Simulation summary

r²SCAN shifted to the HSE06 gap gives monoclinic Ge₂P₂S₆ [P2₁/c] a direct absorption onset at α = 1 μm⁻¹ of 3.07 eV, a theoretical absorption onset relative to the band gap of 0.27 eV, a direct absorption onset at α = 10 μm⁻¹ of 3.26 eV, an optical absorption coefficient for vertical transitions at a wavelength of 589 nm of 0.00 per μm and a maximum theoretical PV efficiency for a 0.5-micrometer-thick absorber (direct absorption only) of 3.8 %. r²SCAN with HSE06 band edges predicts that a substitutional Mn impurity at the Sc site in monoclinic ScBiSr₂O₆ [P2₁/c] (growth conditions giving the lowest defect formation energy) (remark: further charges may be stable) has a formation energy at the VBM for charge state -1 of 3.93 eV, a formation energy at the VBM for charge state -2 of 7.11 eV, a formation energy at the VBM for charge state -3 of 10.30 eV and a formation energy at the VBM for charge state -4 of 13.55 eV. HSE06+SOC gives n-type conduction in rhombohedral In₄CdP₄Se [R3m] a Seebeck coefficient at 600 K and a carrier concentration of 1e+18 cm⁻³ of -284 uV/K and a Seebeck coefficient at 600 K and a carrier concentration of 1e+19 cm⁻³ of -118 uV/K. PET-OMat-S (machine-learned potential) predicts that orthorhombic IrHf₄ [Ibam] has an enthalpy of formation of -0.3 eV atom⁻¹. r²SCAN+U+rVV10 predicts that CsFeI4 [P21/c] has a mean Fe spin magnetic moment including the spin polarization it induces of 5 μ_B. PBE gives zinc-blende GaSb [F-43m] a longitudinal velocity of sound of 3.97 km/s, a transverse sound velocity of 2.35 km/s and a characteristic Debye temperature Θ of 248 K. Experiment gives it a longitudinal speed of sound of 4.26 km/s (298 K), a transverse speed of sound of 2.52 km/s and a Debye temperature of 266 K (referred to 0 K). r2SCAN gives trigonal Ti₅CuBiSr₅O₁₈ [P3] a volume of 12 Å³ per atom. r²SCAN+rVV10 predicts that monoclinic C₁₂H₆N₂O₂S₂ [P2₁/c] has an occupation n_2p per N atom of 3.7, an occupied N 2p band center relative to the valence band maximum of -6.51 eV, an occupation n_3p per S atom of 3.7 and an occupied S 3p band center relative to the valence band maximum of -4.12 eV. HSE06 predicts that orthorhombic Li₈Sb₂Te [Immm] has a theoretical smallest direct gap of 1.43 eV, a theoretical band gap in the presence of spin-orbit coupling of 1.27 eV and a theoretical minimum direct band gap with spin-orbit coupling of 1.41 eV. r2SCAN gives α-Zn₂P₂O₇ [C2/c] an average electron effective mass of 0.45 mₑ. PBEsol predicts that cubic Ni₃CoS₄ [P4̄3m] has a Hill-averaged Poisson ratio of 0.303, a longitudinal wave speed cL in a polycrystal of 4.522 km/s, a vt (polycrystal) of 2.402 km/s and an elastic-constant Debye temperature TD of 318.5 K. r²SCAN+rVV10 gives orthorhombic Ta₂MnAg₃Cs₆Te₁₂ [Fddd] an enthalpy of formation of -0.7 eV atom⁻¹. r2SCAN gives orthorhombic AuPtRhY [Pmmm] a principal EFG component Vzz at the Y site of 0.89 ×10²¹ V/m², a principal EFG component Vzz at the Rh site of -4.20 ×10²¹ V/m² and an asymmetry parameter of the electric field gradient at Rh of 0.30. r2SCAN predicts that monoclinic double perovskite TaHoSr₂O₆ (remark: 4f levels left out) has a linear pressure coefficient of Eg of 14.4 meV/GPa, a theoretical derivative of the band gap with respect to ln V of -2.22 eV, a theoretical change in the smallest direct energy gap per unit volumetric strain of -2.71 eV and a bulk modulus B of 154 GPa. mBEEF gives the neutral As vacancy (site 1 of 2) in monoclinic Ga₄N₃As [Pm] (32-atom supercell, referenced to the pure elements) (remark: doubtful: it includes the strain energy of another functional's geometry) an energy of formation of 0.1 eV. r2SCAN gives beta-Li3N [P63/mmc] an electron eff. mass (ab plane) of 0.44 mₑ and an electron effective mass along c of 0.28 mₑ. HSE06 gives KCu5V3O13 [P-1] a magnitude of the largest Cu magnetic moment within atomic spheres of 0.77 μ_B. HSE06 gives monoclinic C₇H₁₅NaO₇Te [P2₁] a theoretical VBM–CBM gap of 4.4 eV. HSE06 predicts that monoclinic K₃RbN₄F₂ [Cm] (under 10 GPa pressure) has a density of states N(E) averaged over approximately EF ± 0.2 eV of 0.294 states/eV per atom. r2SCAN gives orthorhombic ZnAuV [Cmcm] an occupation n_3d per V atom of 4.0, an occupied V 3d band center relative to the Fermi level of -1.39 eV, an occupation n_5d per Au atom of 9.7, an occupied Au 5d band center relative to the Fermi level of -5.15 eV, an occupation n_3d per Zn atom of 10 and an occupied Zn 3d band center relative to the Fermi level of -7.48 eV. r2SCAN predicts that monoclinic Nd₂LaK₃O₆ [C2/m] (remark: 4f levels left out) has an E_hull of 1 meV/atom and a density of 4.92 g/cm^3. HSE06 predicts that tetragonal Mg₄RbAs₃ [P4/mmm] has a volume of 26 Å³ per atom. r2SCAN gives NiSi₂(110)/Si(110) interface with Bi substituted for Si (1.59×10¹⁴ atoms/cm²) (remark: an idealized interface; this method failed its lab check) a Schottky barrier height for electrons, φBn of 0.24 eV and a Schottky barrier height for holes of 0.54 eV. r²SCAN+rVV10 gives Li2UI6 [P-31c] a magnetization M of 0.0 Bohr magnetons per atom. r2SCAN gives triclinic Pd₆Mg₂BAs [P1̄] a free-carrier plasma frequency of 3.82 eV, a square root of the mean-square Fermi velocity of 5.00 ×10⁵ m/s, an electrical resistivity times electron MFP of 18.4 ×10⁻¹⁶ Ω m², a lowest plasma frequency ωp of 3.13 eV, a maximum plasma frequency of 4.47 eV and a ρλ along the most favorable axis of 13.8 ×10⁻¹⁶ Ω m². HSE06 gives trigonal HfNb₃Ta₂C₆ [P3m1] a density of states N(E) averaged over approximately EF ± 0.4 eV of 0.269 states/eV per atom. r²SCAN+rVV10 gives hexagonal W₂SeS₃ [P6̄m2] a highest lattice vibrational frequency of 437 cm-1, an average phonon wavenumber of 260 cm-1, an equivalent Debye temperature for the first phonon frequency moment of 499 K, a largest frequency gap in the phonon band structure of 0 cm-1, a zero-point energy correction of 48.3 meV/atom and a constant-volume specific heat (Cv, 298 K) of 0.238 J g⁻¹ K⁻¹. r2SCAN gives monoclinic CdP₂O₆ [C2/c] (evaluated at temperature T = 300 K) a κL at 100 nm grain size of 0.89 W/mK, a lattice contribution to the thermal diffusivity of 0.49 mm²/s and an isochoric heat capacity Cv of 1.97 MJ/(m³ K). r²SCAN+rVV10 gives cubic PbTe₂ [Pa3̄] (evaluated at temperature T = 300 K) a lattice component of thermal conductivity (κl) of 0.39 W/mK, a lattice contribution to thermal conductivity in the isotopically pure limit of 0.39 W/mK, a κL at 100 nm grain size of 0.37 W/mK, a lattice contribution to the thermal diffusivity of 0.36 mm²/s, an isochoric heat capacity Cv of 1.08 MJ/(m³ K) and a heat-capacity-weighted phonon–phonon linewidth in per cent of frequency of 8.0. r²SCAN+U+rVV10 gives monoclinic RuCrSbO₇ [P2/c] (remark: the magnetic order is undecided) a magnetization M of 0.2 Bohr magnetons per atom. r2SCAN gives a (0 1 0) slab of monoclinic IrV₂Te₆ [C2/m] (4.0 Å thick film) a theoretical VBM–CBM gap of 0.0 eV. r²SCAN+rVV10 with HSE06 band edges gives Tm on Y's site in Ba2YGaTe5 [Cmc21] (in the growth that favours it most) a midgap formation energy of 0.07 eV.